DFT results

* epsilon-In2S3, self-trapped hole (STH): r2SCAN (remark: no self-trapped carrier was found) polaron self-trapping energy 0.00 eV
* RaEuBr4 (space group C2/c, no. 15): r²SCAN+rVV10 europium site moment 6.91 Bohr magnetons
* BaNb2N4 (space group Cc, no. 9): r²SCAN+SOC valence-band spin-splitting energy 0.00 meV, spin-splitting energy ΔE (CB) 20 meV
* Cs2CoO3 (space group Cmce, no. 64): a learned potential, on slabs that it relaxed and DFT didn't average surface energy of the equilibrium crystal shape from slabs relaxed with a machine-learned potential rather than DFT 0.29 J m⁻², fractional contribution of the dominant facet family to the Wulff surface area, using MLFF-relaxed rather than DFT-relaxed slabs 42 %, Wulff shape flatness (MLIP-relaxed slabs, no DFT relaxation) 1.42, elongation of the equilibrium crystal shape from slabs relaxed with a machine-learned potential rather than DFT 1.27, sphericity Ψ of the Wulff construction from slabs optimized with a machine-learned interatomic potential and not with DFT 0.84
* RuB (space group P-6m2), at 600 K: r2SCAN (remark: metallic, and in good metals electrons carry most of the heat; by r2SCAN, their part is 110 W/(m K) at 300 K; the lattice part leaves out scattering by electrons, so may be too high) phononic part of the thermal conductivity 40 W/(m K), isotopically pure lattice thermal conductivity 51 W/(m K), lattice thermal conductivity κL for 100 nm grains 28 W/(m K), thermal diffusivity due to phonons 10 mm²/s, volumetric specific heat at constant volume 3.79 MJ/(m³ K), heat-capacity-weighted anharmonic linewidth (% of frequency) 0.78
* C7H11N3O5 (space group P21, no. 4): r²SCAN+rVV10 ratio of bulk to shear moduli (K/G) 2.84, speed of longitudinal sound waves 3.87 km/s, S-wave velocity VS 1.89 km/s, average sound speed v_avg 2.13 km/s, Debye temperature 313 K, minimum lattice thermal conductivity 1.0 W/(m K)
* Sr2TaN3 (space group C2/c, no. 15), mobile holes (h⁺): r²SCAN+SOC peak τ-scaled power factor σS²/τ at room temperature 12 ×10¹⁰ W/(m K² s), peak τ-scaled power factor σS²/τ at 600 K 16 ×10¹⁰ W/(m K² s), peak τ-scaled power factor σS²/τ at 900 K 18 ×10¹⁰ W/(m K² s)
* SmCoSi (space group P4/nmm, no. 129), under an applied pressure of 3 GPa: PBEsol DOS within ~0.2 eV of EF 3.045 states/eV per atom, spin polarization P close to the Fermi level 77.61 %, maximum atom-resolved spin moment 5.465 Bohr magnetons
* Sc4SiAsSe2 (space group P2/m, no. 10): r2SCAN per-atom electron population of the occupied As(4p) states 4.1, centre of gravity of the occupied As 4p states with respect to the Fermi energy -3.29 eV, per-atom electron population of the occupied Se(4p) states 4.8, centre of gravity of the occupied Se 4p states with respect to the Fermi energy -4.63 eV
* In2O3 (space group Pbcn, no. 60), uniaxial strain ε = +1.5% along [010]: r2SCAN distance from O to its farthest first-shell neighbor 2.283 angstrom, mean transverse normal strain -0.464 %
* Ba2As6O11 (space group P1), holes: HSE06+SOC thermoelectric power (TEP) at 600 K with doping of 1e+18 per cubic centimetre 726 μV/K, thermoelectric power (TEP) at 600 K with doping of 1e+19 per cubic centimetre 527 μV/K, thermoelectric power (TEP) at 600 K with doping of 1e+20 per cubic centimetre 329 μV/K, thermoelectric power (TEP) at 600 K with doping of 1e+21 per cubic centimetre 128 μV/K
* tetragonal Si3Ge (210) [diamond structure (310)]/monoclinic alumina (100) heterostructure: r²SCAN+rVV10 with HSE06 band edges VBO (Si3Ge relative to Al2O3) 3.86 eV, CBO (Si3Ge relative to Al2O3) -1.95 eV
* BaSnF6 (space group R-3, no. 148): r2SCAN bulk modulus K 43 GPa
* Ta3Rh (space group P4/mmm, no. 123): r2SCAN ωp 5.58 eV, square root of the mean-square Fermi velocity 5.26 ×10⁵ m/s, λ × ρ0 8.97 ×10⁻¹⁶ Ω m², minimum plasma frequency 4.67 eV, Drude plasma energy (maximum over directions) 5.98 eV, resistivity × MFP along the best axis 7.89 ×10⁻¹⁶ Ω m²
* Ba2AuP (space group Fm-3m, no. 225), (110) surface plane, film 16.5 angstroms in thickness: HSE06 surface ionization energy 3.17 eV
* C6H4Br2S (space group P21/c, no. 14): r²SCAN+rVV10 mean C Bader volume 10.9 Å^3, mean H Bader volume 6.4 Å^3, mean S Bader volume 23.7 Å^3, mean Br Bader volume 33.2 Å^3
* YFeRuB2 (space group I-4m2, no. 119): r2SCAN bulk modulus K 96 GPa
* TiNiRhGa (space group F-43m): r2SCAN per-atom electron population of the occupied Ti(3d) states 2.8, centre of gravity of the occupied Ti 3d states with respect to the Fermi energy -2.67 eV, per-atom electron population of the occupied Ni(3d) states 8.8, centre of gravity of the occupied Ni 3d states with respect to the Fermi energy -2.55 eV, per-atom electron population of the occupied Rh(4d) states 8.3, centre of gravity of the occupied Rh 4d states with respect to the Fermi energy -3.39 eV
* Li3Mn3CrO8 (space group C2/m): r²SCAN+U mean Li Bader volume 3.1 Å^3, mean Mn Bader volume 7.4 Å^3, mean Cr Bader volume 7.5 Å^3, mean O Bader volume 13.0 Å^3
* wurtzite BeO (space group P63mc), interstitial Cu, in the growth that favours it most: r²SCAN with HSE06 band edges (remark: further charges may be stable) E_f(q = +2, EF = E_VBM) 1.27 eV, E_f(q = 0, EF = E_VBM) 11.27 eV, E_f(q = -1, EF = E_VBM) 18.61 eV
* CrVO4-type InPO4, indium self-interstitial, under the most favorable growth conditions for the defect: r²SCAN with HSE06 band edges (remark: further charges may be stable) E_f(q = +3, EF = E_VBM) -5.98 eV, E_f(q = +2, EF = E_VBM) -2.92 eV
* ordered ScAgAl0.5In0.5 (space group Pm, no. 6): optB88-vdW (remark: doubtful: it includes the strain energy of another functional's geometry) excess enthalpy over a mechanical mixture of P-6m2 ScAgIn and P-6m2 ScAgAl 13.17 meV atom⁻¹
* La2Pd2GeAs (space group P-6m2, no. 187): r2SCAN a-axis length 4.369 angstrom, unit-cell parameter c 8.289 angstrom, density ρ 7.735 g cm⁻³, avg. NN distance rNN 2.766 angstrom, shortest La–neighbor distance in the first coordination shell 3.254 angstrom, distance from La to its farthest first-shell neighbor 3.275 angstrom
* CaMgSn (space group P4/nmm), at 600 K: r2SCAN lattice contribution to the thermal conductivity parallel to a 2.3 W/(m K), lattice thermal conductivity κl in the b direction 2.3 W/(m K), κL along c 1.8 W/(m K)
* LaSc2In3 (space group P4/mmm): r2SCAN NN Sc–In separation 3.08 angstrom, NN La–In separation 3.42 angstrom
* GaAlO3 (space group R32, no. 155): r2SCAN (remark: signs depend on the cell's orientation) second harmonic generation (SHG) coefficient d11 -0.42 pm/V
* YMnGa2 (space group Cmcm, no. 63): r2SCAN ωp 3.49 eV, square root of the mean-square Fermi velocity 4.20 ×10⁵ m/s, λ × ρ0 19.1 ×10⁻¹⁶ Ω m², minimum plasma frequency 3.27 eV, Drude plasma energy (maximum over directions) 3.80 eV, resistivity × MFP along the best axis 14.8 ×10⁻¹⁶ Ω m²
* Ti4Pd (space group I4/mmm, no. 139): r2SCAN shear modulus 43.1 GPa, elastic modulus (E) 116 GPa, Poisson's ratio (μ) 0.35, density ρ 5.98 g cm⁻³, bulk modulus 126 GPa, A^U 0.60
* double perovskite Ca3WO6: r2SCAN softest optical mode frequency at q = 0 (negative if unstable) 76.75 cm-1
* Tutton salt K2Cu(SeO4)2·6H2O: r2SCAN C44 9.0 GPa, C55 13.8 GPa, C66 9.1 GPa, C15 -5.3 GPa, C25 -2.5 GPa, C35 -1.8 GPa
* filled skutterudite CeRu4P12: r2SCAN maximum sphere-projected spin moment 0.69 Bohr magnetons
* tetragonal zirconia (100)/orthorhombic Gd3GaO6 (110) heterostructure: r²SCAN+rVV10 with HSE06 band edges (remark: 4f levels left out) VBO (ZrO2 relative to Gd3GaO6) -0.397 eV, CBO (ZrO2 relative to Gd3GaO6) -0.0307 eV